DFT results

DFT (r2SCAN) run on NaRh2P2 (space group I4/mmm, #139), element: Rh finished: mean screening shift of Rh 3d5/2 = 0.28 eV